DFT results

[r²SCAN] Ta₂WBe₂ (P4/mbm): density of states at the Fermi level with spin-orbit coupling = 0.42 per eV per atom, cohesive energy E_c including the spin-orbit interaction = 6.32 eV per atom
[r²SCAN] SrPtAs (P-6m2): density of states at the Fermi level with spin-orbit coupling = 0.54 per eV per atom
[r2SCAN+rVV10] RbCuAuSe₂ (Cmme): density of states at the Fermi level with spin-orbit coupling = 0.62 per eV per atom
[r2SCAN+rVV10] rock salt yttrium monotelluride: density of states at the Fermi level with spin-orbit coupling = 0.56 per eV per atom
[r²SCAN] Zr₂Cu₂Sn (Cmmm): density of states at the Fermi level with spin-orbit coupling = 0.74 per eV per atom
[r²SCAN] Nb₂Co₃Ir₃ (Pmmm): density of states at the Fermi level with spin-orbit coupling = 0.57 per eV per atom, cohesive energy E_c including the spin-orbit interaction = 6.07 eV per atom
[r²SCAN] Ba₂MgPtAu (P4/nmm): density of states at the Fermi level with spin-orbit coupling = 0.59 per eV per atom
[r2SCAN+rVV10] ZnSn2As3 (Cc): density of states at the Fermi level with spin-orbit coupling = 0.34 per eV per atom